DFT results

La3IrNi2Pb3 intermetallic (space group P-62m), (0001) in-plane biaxial strain of -1.5% by GGA-PBEsol => density of states within about 0.2 eV of the Fermi level 0.500 states/eV per atom, energy relative to the unstrained cell 4.114 meV/atom, mean in-plane stress, positive in tension -1.953 GPa
iridium tetraiodide (space group C2/m) by r²SCAN+rVV10 shifted to the HSE06 gap => refractive index at long wavelengths 2.46, electronic permittivity 6.06, refractive index at 589 nm 2.86, birefringence at long wavelengths 0.377, birefringence at 589 nm 0.628, onset of direct absorption at 1 per μm 2.38 eV
Ca4Au5Ga3 intermetallic (space group Cm) by r2SCAN meta-GGA => mean Bader basin volume (Ca) 13.9 Å³, mean Bader basin volume (Au) 28.8 Å³, mean Bader basin volume (Ga) 20.1 Å³
Tl2SbCl5 (space group C2) by r²SCAN with spin–orbit coupling => valence spin splitting 18 meV, conduction spin splitting 13 meV
calcium iron oxide Ca2Fe2O7 (space group Imma) by r²SCAN+U => rms displacement along one axis at 298 K (Ca) 0.097 Å, rms displacement along one axis at 298 K (Fe) 0.059 Å, rms displacement along one axis at 298 K (O) 0.081 Å
BaZn intermetallic (space group Pm-3m) by GGA-PBEsol => phonon-limited resistivity at 300 K 23 μΩ cm
chalcopyrite silver aluminium telluride, XPS Ag 3d5/2 signal by HSE06 hybrid DFT => binding energy from the valence band top 365.55 eV
C10H24Cu2N4O8 (space group P-1) by SCAN+rVV10 (remark: not the ground state; doubtful) => hole mass (harmonic mean over directions) 3.333 m_e
C10H24N2O4 (space group C2/m) by r²SCAN+rVV10 (remark: elastically unstable) => elastic constant (C46) 2.9 GPa
BaCu2Al3 intermetallic (space group Cmcm) by r2SCAN meta-GGA => plasma frequency 2.98 eV, rms Fermi velocity 5.62 ×10⁵ m/s, resistivity times mean free path 32.4 ×10⁻¹⁶ Ω m², lowest plasma frequency 1.89 eV, highest plasma frequency 3.56 eV, resistivity times mean free path along best axis 23.6 ×10⁻¹⁶ Ω m²
hafnium orthosilicate (space group I41/amd), Y-vacancy pair (Y_Hf–v_O) by PBE0 => transition level above valence band (+1/-1) 4.04 eV, transition level above valence band (-1/-2) 7.33 eV, transition level above valence band (-2/-3) 7.49 eV
Ba2Sn intermetallic (space group Pnma), B dopant on a Sn site (B_Sn), in the growth regime where the defect forms most readily by r²SCAN with HSE06 band edges => formation energy with Fermi level at valence band top (charge +3) 2.81 eV, formation energy with Fermi level at valence band top (charge +2) 2.29 eV, formation energy with Fermi level at valence band top (charge +1) 2.31 eV, formation energy with Fermi level at valence band top (charge -1) 2.92 eV
titanium chromium nitride TiCrN (space group P4/nmm) by DFT-LDA (remark: doubtful: it includes the strain energy of another functional's geometry) => energy of formation -1.5 eV/atom
magnesium gallium aluminum sulfide MgGaAlS4 (space group I-4) by r2SCAN meta-GGA (remark: signs depend on the cell's orientation) => piezoelectric strain coefficient (d14) -4.9 pC/N, piezoelectric strain coefficient (d15) -1.3 pC/N, piezoelectric strain coefficient (d31) -2.3 pC/N, piezoelectric strain coefficient (d36) -9.1 pC/N
V4Mn5Ru intermetallic (space group P4/mmm) by r2SCAN meta-GGA => bulk modulus 110 GPa
KNaZnO2 (space group C2/c) by r²SCAN+D3(BJ) => energy of formation -1.6 eV/atom